DFT results

Crystal  Symmetry  Case  Theory  Remark  Result  observed
Cd₂HgMg₂Te₅  #8  -1% biaxial strain parallel to (001)  PET-MAD-S 1.6 (machine-learned potential)  -  strain energy 0.893 meV/atom; average in-plane stress (tensile positive) -0.427 GPa  -
layered boron nitride-structured BN(0001) covered by Bi(0001)  -  -  r2SCAN+rVV10  this method failed its lab check  work of separation 0.27 J m⁻²; work of adhesion (capped at twice the metal surface energy) 0.27 J m⁻²; wetting angle θ 98 °  -
IrMoNiV  #47  -  r²SCAN  -  lightness (L*) 85; a* (CIELAB colour) -1; CIELAB b* 2; CIELAB chroma C* 2  -
CaZn₅Zr₄(101) surface  #123  film thickness 9.9 Å  r²SCAN  -  electron work function 3.68 eV  -
Br₆Li₂Te  #148  -  MACE-MPA-0+D3(BJ) (machine-learned potential)  without LO-TO splitting  highest optical phonon frequency at Γ 282 1/cm  -
SeTe₅Y₆  #12  -  r2SCAN+rVV10  -  lightness (L*) 62; a* (CIELAB colour) 11; CIELAB b* 27; CIELAB chroma C* 29  -
Pd₆Sb₂Sn  #189  -  r²SCAN  -  lightness (L*) 79; a* (CIELAB colour) -1; CIELAB b* 10; CIELAB chroma C* 10  -
zeta-vanadia  #12  T/K = 300  r²SCAN  -  median v_g of heat-carrying phonons along the κ_max direction 2.7 km s⁻¹; median lifetime of the phonons responsible for heat conduction along the easiest heat-flow direction 4.1 ps  -
GaMn  #139  -  r²SCAN  -  mean Bader atomic volume of manganese 13.6 Å^3; mean Bader atomic volume of gallium 18.0 Å^3  -
Mo₃Se₂Te₆Ti  #156  +2% uniaxial deformation along [11̄00], cell otherwise fixed  r2SCAN+rVV10  -  lowest q = 0 optical phonon frequency ν_opt (minus sign if imaginary) 13.48 1/cm  -
AgS₂Sc  #164  F-on-S substitution (F_S)  r2SCAN with HSE06 band edges  -  (+/−) transition level above the valence band 1.75 eV; (+/−) transition level below the conduction band 0.19 eV  -
stannite CCdTS(110) surface  #121  top layer CdSnS₂, then Cu₂S₂ and, on the other side, top layer Cu₂S₂, then CdSnS₂  r²SCAN  -  average surface energy 0.53 J m⁻²; mean surface stress (f_xx + f_yy)/2 (tension positive) 0.5 N/m  -
zincblende indium(III) arsenide  -  -  HSE  -  heat of formation -0.35 eV atom⁻¹  formation enthalpy = -58.6 kJ/mol, or -0.304 eV/atom (298 K)
AuCo₄Ni  #123  -  MACE-MPA-0 (machine-learned potential)  -  heat of formation 0.13 eV atom⁻¹  -
ZnFe2F6  P42/mnm  -  r2SCAN+U  -  in-plane (ab) electron effective mass 0.52 m0; m_e* along c 0.47 m0  -
NaOTl  #59  -  r2SCAN+rVV10  -  calculated E_g^dir (with SOC) 1.46 eV  -
HgSe₂Zn  #31  T/K = 300  r2SCAN+rVV10  -  phonon frequency at 50% of cumulative κ_lat (grain size 100 nm) 67 1/cm; phonon frequency at 90% of cumulative κ_lat (grain size 100 nm) 102 1/cm  -
CaN₅Zr₄  #71  -  r²SCAN  -  average Bader charge of Ca 1.37 e; average Bader charge of Zr 2.07 e; average Bader charge of N -1.93 e  -
BaCrMg₂N₄  #31  -  r²SCAN  -  Ba 5p PDOS per atom integrated over occupied states 5.9; occupied Ba 5p band center relative to the valence band maximum -11.55 eV; Cr 3d PDOS per atom integrated over occupied states 4.3; occupied Cr 3d band center relative to the valence band maximum -3.49 eV; N 2p PDOS per atom integrated over occupied states 4.5; occupied N 2p band center relative to the valence band maximum -2.28 eV  -
AgPtB  P-6m2  2 + 2 superlattice  GGA-PBEsol  -  near-Fermi-level density of states (DOS, window half-width ≈ 0.4 eV) 0.305 states/eV per atom; highest Γ-point phonon frequency of the simulation cell 505.4 1/cm  -
Co₃Ir₆Ni₂  #2  -  r²SCAN  -  NN Co–Ir separation 2.53 Å; NN Ni–Ir separation 2.56 Å; Co–Co nearest-neighbor distance 2.60 Å; Ir–Ir nearest-neighbor distance 2.61 Å  -
Cu₄La₃S₄Te₄Y  #1  -  HSE  -  Hill shear modulus 32.81 GPa; Hill Young's modulus E_H 84.19 GPa; mixing enthalpy with respect to P21/c YCuSTe and P21/c LaCuSTe 2.233 meV/atom; Poisson's ratio (Voigt–Reuss–Hill average) 0.283; aggregate compressional wave velocity V_P 4.160 km s⁻¹; aggregate shear-wave velocity V_S 2.288 km s⁻¹  -
Ga2(SO4)(TeO3)(OH)2  P21/m  -  r2SCAN+rVV10  -  NN H–O separation 0.97 Å; NN S–O separation 1.46 Å; NN Te–O separation 1.92 Å; NN Ga–O separation 1.93 Å  -
YNi2Zn9  I41/amd  -  r²SCAN  -  hyperbolic window width 0.00 eV; mean imaginary part of the interband dielectric function from 800 to 2500 nm 45  -